Simulation summary

Task: estimate the r2SCAN+rVV10 result for Ba$_{2}$AlTiTe$_{5}$ [Cmc2$_{1}$].
Answer: mean electron effective mass 14.00 electron masses